Q: What does DFT (r2SCAN) give for Mn₂AuGe₂ [Pmma, No. 51]?
A: The ρ × λ (worst axis) is 30.3 ×10⁻¹⁶ Ω m² and the charge-current spin polarization P_j is 33 %.

Q: What does DFT (r2SCAN) give for Co₃Ga₂Ge [Cmmm, No. 65]?
A: The ρ × λ (worst axis) is 12.0 ×10⁻¹⁶ Ω m² and the charge-current spin polarization P_j is 43 %.

Q: What does DFT (r2SCAN) give for V₅Ga₅Al₂ [C2/m, No. 12]?
A: The ρ × λ (worst axis) is 47.5 ×10⁻¹⁶ Ω m².

Q: What does DFT (r2SCAN) give for Y₃GaO [Cmcm, No. 63]?
A: The ρ × λ (worst axis) is 279 ×10⁻¹⁶ Ω m².

Q: What does DFT (r2SCAN) give for CaMg₃Al₈ [P3m1, No. 156]?
A: The ρ × λ (worst axis) is 17.9 ×10⁻¹⁶ Ω m².

Task: estimate the DFT (r2SCAN) result for Ni₂Pd₃Cu₃ [Immm, No. 71].
Answer: ρ × λ (worst axis) 13.5 ×10⁻¹⁶ Ω m² and charge-current spin polarization P_j 37 %

Q: What does DFT (r2SCAN) give for Nb3WFe8 [P3m1]?
A: The ρ × λ (worst axis) is 23.4 ×10⁻¹⁶ Ω m² and the charge-current spin polarization P_j is -8 %.

Task: estimate the DFT (r2SCAN) result for YHf₂N₃ [Immm, No. 71].
Answer: ρ × λ (worst axis) 10.5 ×10⁻¹⁶ Ω m²